We ran DFT (PBEsol) on FeZr$_{2}$Sc$_{6}$ [I4/mmm] and found that its volume of the conventional unit cell is 383.0 Å³ and its number of atoms in the cell is 18.